DFT results

Within r2SCAN, Ba3Zn9In2 (No. 71) is found to have a barium 5p occupation number per atom of 6.0, an occupied Ba 5p band centre relative to E_F of -13.65 eV, a zinc 3d occupation number per atom of 10, an occupied Zn 3d band centre relative to E_F of -7.41 eV, an indium 5s occupation number per atom of 1.6 and an occupied In 5s band centre relative to E_F of -5.48 eV.

Within r2SCAN, Mg6In2N (No. 123) is found to have an indium 5s occupation number per atom of 1.7, an occupied In 5s band centre relative to E_F of -5.81 eV, an indium 5p occupation number per atom of 3.5, an occupied In 5p band centre relative to E_F of -2.44 eV, a nitrogen 2p occupation number per atom of 5.0 and an occupied N 2p band centre relative to E_F of -3.90 eV.

Within r2SCAN+rVV10, Rb4Ce3PrS8 (No. 166) is found to have a rubidium 4p occupation number per atom of 6.0, a rubidium 4p band centre (filled states only, valence band top at zero) of -11.79 eV, a cerium 5d occupation number per atom of 1.7, a cerium 4f occupation number per atom of 1.2, a cerium 4f band centre (filled states only, valence band top at zero) of -0.31 eV and a praseodymium 5d occupation number per atom of 1.7.

Within r2SCAN, Ra3Ta2O8 (No. 166) is found to have a tantalum 5d occupation number per atom of 2.6, a tantalum 5d band centre (filled states only, valence band top at zero) of -2.24 eV, an oxygen 2p occupation number per atom of 5.1 and an oxygen 2p band centre (filled states only, valence band top at zero) of -1.24 eV.

Ag2WO4 (Pnnm) was studied in r2SCAN, where its silver 4d occupation number per atom equals 9.8, its silver 4d band centre (filled states only, valence band top at zero) equals -2.06 eV, its tungsten 5d occupation number per atom equals 3.1, its tungsten 5d band centre (filled states only, valence band top at zero) equals -4.97 eV, its oxygen 2p occupation number per atom equals 4.9 and its oxygen 2p band centre (filled states only, valence band top at zero) equals -3.48 eV.

Within r2SCAN, YGeSbO5 (No. 61) is found to have an yttrium 4d occupation number per atom of 1.1, an yttrium 4d band centre (filled states only, valence band top at zero) of -3.43 eV, a germanium 4s occupation number per atom of 0.5, a germanium 4s band centre (filled states only, valence band top at zero) of -7.50 eV, a germanium 4p occupation number per atom of 1.0 and a germanium 4p band centre (filled states only, valence band top at zero) of -4.54 eV.

Within r2SCAN, Ba3In3Sn8 (No. 71) is found to have a tin 5s occupation number per atom of 1.6, an occupied Sn 5s band centre relative to E_F of -7.06 eV, a tin 5p occupation number per atom of 2.7 and an occupied Sn 5p band centre relative to E_F of -2.89 eV.

Within r2SCAN, Hf2Nb3Si4 (No. 14) is found to have a hafnium 5d occupation number per atom of 3.2, an occupied Hf 5d band centre relative to E_F of -2.90 eV, a niobium 4d occupation number per atom of 4.5, an occupied Nb 4d band centre relative to E_F of -2.92 eV, a silicon 3p occupation number per atom of 2.8 and an occupied Si 3p band centre relative to E_F of -3.96 eV.